Calculated properties

- ordered inverse spinel magnesium indium oxide (space group #91): DFT (r2SCAN) electronic permittivity 4.02, lowest optical vibration at Γ 87 cm⁻¹, highest vibration at Γ, with the longitudinal shift 669 cm⁻¹
- Cs4OIBr (space group #11): r2SCAN+rVV10 calculated band gap 2.18 eV
- MgSi8C8 (space group P-6m2), (0001) surface: DFT (PBEsol) (remark: may be polar) surface energy 1.82 J/m2
- InCu2Pt5 (space group #55): DFT (r2SCAN) unscreened plasma energy of free electrons 4.16 eV, least unscreened plasma energy over polarisations 3.92 eV, lowest plasmon 22.49 eV, plasmonic quality −ε1/ε2 at 633 nm 0.61, sunlight absorbed by an opaque piece 30 %, daylight through a 10 nm film 21 %